| compound | space group | case | method | result |
|---|---|---|---|---|
| monoclinic Ba2LiN4Re | P2_1/m | rhenium interstitial (Re(i)), defect formation energy minimized over growth conditions | r²SCAN with HSE06 band edges | formation energy (charge +1, Fermi level at VBM) 3.46 eV; formation energy (charge 0, Fermi level at VBM) 5.42 eV |
| Mg15Cu | P-6m2 | - | DFT-r2SCAN | CIE 1976 lightness 96; colour parameter a* 0.00; CIE 1976 b* coordinate 1; chroma C* 1 |